Computed values

Formula  Symmetry  Theory  Result
Sn3Si  No. 51  PBEsol  heat of formation 0.10 eV/atom
Ni3Cu3Ga2  No. 47  r²SCAN  elastic modulus c11 245 GPa; elastic modulus c12 139 GPa; elastic modulus c13 156 GPa; elastic modulus c22 244 GPa; elastic modulus c23 149 GPa; elastic modulus c33 233 GPa